* SbTeCl (Pmn21): r²SCAN+rVV10 E_form -0.5 eV atom⁻¹
* nickel tungsten oxide (P2/c), (001) face, 4.9 Å slab: HSEsol (remark: not the ground state) max. atomic spin moment ms 1.631 μ_B
* Th2Au2Cd (P4/mbm): DFT-r2SCAN mass density 12.61 g cm⁻³, signed distance to the hull of all other phases (positive above) -27 meV atom⁻¹, energy of cohesion 4.58 eV atom⁻¹, DOS at EF 0.67 per eV per atom
* Ru2AsP3 (Pm): DFT-r2SCAN computed minimum direct band gap 1.03 eV
* NaLi2NbO4 (Pc), NM calculation: DFT-r2SCAN elastic shear modulus 24 GPa, Young's modulus 63 GPa
* SrCd2P2 (C2/m): PET-OMAD-S (machine-learned potential) Debye temperature (elastic) 297.6 K
* LiCa2IrN2 (Pmmm): DFT-r2SCAN net magnetic moment μ 0.0 μ_B/atom
* MgV7O8 (C2/m): DFT-r2SCAN E_form -2.3 eV atom⁻¹
* Cs2Hg3Po4 (C222): r²SCAN+rVV10 K0 19 GPa
* Ba6Pd (P21/m): DFT-r2SCAN net magnetic moment μ 0.0 μ_B/atom
* Cs2LiVS4 (Fddd): DFT-PBE mass density 2.90 g cm⁻³, signed distance to the hull of all other phases (positive above) -39 meV atom⁻¹, energy of cohesion 3.82 eV atom⁻¹
* RbVMoO6 (P1): DFT-HSE06 net magnetic moment μ 0.0 μ_B/atom